Calculated properties

rhombohedral PdAu (space group #166) / r²SCAN+D3(BJ)-ATM / cell volume V (hexagonal axes, 6 atoms): 96.35 Å³
orthorhombic K2NaAlAs2 (space group #72) / HSEsol / unit-cell volume (24 atoms): 637.4 Å³
monoclinic RhOSe (space group #15) / r²SCAN+rVV10 / unit cell volume (144 atoms): 2107 Å³ / volume per atom: 14.63 Å³
orthorhombic Y2Ni2Zn (space group #71) / r2SCAN / unit cell volume (Z = 2): 182.7 Å³
monoclinic Li2SnGeO4 (space group #8) / PBEsol / unit cell volume: 192.8 Å³ / number of atoms in the cell: 16 / volume per atom: 12.05 Å³
orthorhombic HfAgNiCu (space group #47) / PBEsol / volume of the conventional unit cell (4 atoms): 58.89 Å³
monoclinic Bi2Te3 (space group #12) / optB86b-vdW / conventional cell volume: 677.6 Å³ / number of formula units Z: 4 / volume per atom: 33.88 Å³
orthorhombic CrNi3Se2S2 (space group #35) / PBEsol / unit-cell volume (16 atoms): 283.3 Å³ / volume per atom: 17.71 Å³
orthorhombic Ti4CN3 (space group #65) / r²SCAN+SOC / cell volume (16 atoms): 154.1 Å³
orthorhombic LaNiC2 (space group #38) / vdW-DF-C09 / cell volume: 108.7 Å³ / number of atoms in the cell: 8 / volume per atom: 13.59 Å³
Ga2C (space group P-3m1) / PBEsol / volume of the unit cell: 38.17 Å³ / number of atoms in the cell: 3
L21 TmCu2In / PBEsol / conventional cell volume (Z = 4): 278.2 Å³
RbCoI4 (space group P-1) / r²SCAN+U+rVV10 / unit cell volume (12 atoms): 500.0 Å³ / volume per atom: 41.67 Å³
tetragonal MgAgGa14 (space group #123) / r2SCAN / unit cell volume: 284.2 Å³ / number of formula units Z: 1
orthorhombic InSbTe3 (space group #36) / HSE06+D3 / unit cell volume: 648.4 Å³ / number of atoms in the cell: 20
cubic Cu7Ge2 (space group #229) / r2SCAN / conventional cell volume (Z = 6): 664.7 Å³ / volume per atom: 12.31 Å³
cubic NiFe (space group #221) / PBEsol / volume of the conventional unit cell: 22.13 Å³ / number of formula units Z: 1
trigonal TiMoSe2Te2 (space group #156) / r²SCAN+D3(BJ) / volume of the conventional unit cell (6 atoms): 143.0 Å³ / volume per atom: 23.84 Å³
bcc Fe (space group #229) / B3LYP / cell volume: 24.94 Å³ / number of atoms in the cell: 2
monoclinic V5Te8 (space group #12) / r²SCAN+rVV10 / cell volume (26 atoms): 638.6 Å³ / volume per atom: 24.56 Å³
monoclinic MgLa2TiO6 (space group #12) / PBEsol / cell volume V: 239.6 Å³ / number of atoms in the cell: 20 / volume per atom: 11.98 Å³
rhombohedral LaAlO3 (space group #148) / SevenNet-0 (machine-learned potential) / unit cell volume (hexagonal axes): 382.1 Å³ / number of formula units Z: 6
tetragonal IrSi (space group #129) / r2SCAN / volume of the conventional unit cell (4 atoms): 55.59 Å³
BaTaSe3 (space group P63/mmc) / r²SCAN+rVV10 / volume of the unit cell: 261.0 Å³ / number of atoms in the cell: 10
tetragonal La5Al8 (space group #119) / r2SCAN / cell volume V (Z = 2): 701.0 Å³ / volume per atom: 26.96 Å³
L12 NbRu3 / optB88-vdW / unit cell volume (4 atoms): 59.84 Å³
trigonal Mn3FeBi4 (space group #164) / r2SCAN / unit-cell volume (8 atoms): 189.5 Å³
monoclinic Co4NiPt4 (space group #12) / r2SCAN / unit cell volume (18 atoms): 235.6 Å³
zinc-blende BeSe / WC / unit cell volume (Z = 4): 135.3 Å³
hexagonal Ba2CaBr6 (space group #189) / r²SCAN+rVV10 / unit cell volume (9 atoms): 276.2 Å³
orthorhombic Y2Pd4Al5 (space group #69) / r2SCAN / conventional cell volume (44 atoms): 802.6 Å³
KCl2 (space group C2/m) / r²SCAN+D3(BJ) / volume of the conventional unit cell: 372.6 Å³ / number of formula units Z: 4